Computed values

- AlB2-type scandium diboride [No. 191]: DFT-r2SCAN electronic DOS at the Fermi energy normalised by its emptier-side mean 1.404, average electronic DOS on the emptier side of EF 0.20 per eV per atom